Calculated properties

Task: estimate the r2SCAN meta-GGA result for the (110) facet of CaNi$_{4}$Sn$_{2}$ in I4/mcm, #140 (half a plane of Ca termination above Sn).
Answer: surface energy γ 1.34 J/m^2

Q: What does r2SCAN meta-GGA give for Ca$_{2}$LaNi$_{2}$ in C2/c, #15 (remark: metallic, and in good metals electrons carry most of the heat)?
A: The ratio of bulk modulus to shear modulus is 2.50, the longitudinal elastic wave velocity (v$_{l}$) is 3.40 km/s, the sound velocity v$_{T}$ (shear mode) is 1.74 km/s, the average speed of sound is 1.95 km/s, the Debye temperature is 196 K and the glass limit of κ$_{lat}$ is 0.44 W/(m·K).

Q: What does r2SCAN meta-GGA give for Ba2Zn4Al3Sn in P-4m2?
A: The n(Ba 5p) per atom summed over filled states is 6.0, the Ba 5p-band center vs. E$_{F}$ (occupied states) is -13.34 eV, the n(Zn 3d) per atom summed over filled states is 10, the Zn 3d-band center vs. E$_{F}$ (occupied states) is -7.36 eV, the n(Al 3p) per atom summed over filled states is 3.0 and the Al 3p-band center vs. E$_{F}$ (occupied states) is -2.15 eV.

Experiment gives unstrained CaC2 (I4/mmm) a refractive index of 1.75.
Task: estimate the DFT (PBEsol) result for CaC$_{2}$ in I4/mmm, #139 (-1.2% biaxial strain in the (110) plane).
Answer: minimum optical phonon frequency ω$_{min}$ at the Γ point (imaginary modes negative) 220.8 cm-1, one-third of the trace of the high-frequency dielectric tensor 4.264 and orientationally averaged refractive index in the long-wavelength limit 2.065